Simulation summary

compound & space group & theory & CIELAB lightness & a* value & b* (CIELAB color) & chroma C* \\
\hline
TaVCrRu & P4mm & r²SCAN & 81 & 0.00 & 2 & 2 \\
CaTiTaIr₂ & I-4m2 & r²SCAN & 71 & 1 & 0.00 & 1 \\
Ra₃Mg₂Sb₄ & C2/m & r2SCAN+rVV10 & 67 & -1 & -5 & 5 \\
Y2Cu3AuGe4 & P-4m2 & r²SCAN & 78 & 2 & -1 & 2 \\
Sc₃P₂Se & P6₃/mmc & r²SCAN & 62 & 2 & -4 & 5 \\
CsNa₂Te₂ & P2₁/m & r2SCAN+rVV10 & 47 & -2 & -9 & 9 \\
CaMn₂Ge₂ & I4/mmm & r²SCAN & 77 & -7 & 9 & 11 \\
SrPtGaAl₂ & I4mm & r²SCAN & 84 & -1 & 10 & 10 \\
Ta₄GaC₂P & P-6m2 & r²SCAN & 74 & 3 & -2 & 4 \\
ScGaSn & Cmcm & r²SCAN & 82 & 1 & 4 & 4 \\
SrTl₂ & P6₃/mmc & r²SCAN & 87 & -2 & 6 & 7 \\
SrLa₂Au₂ & P4/mbm & r²SCAN & 82 & -1 & 8 & 8 \\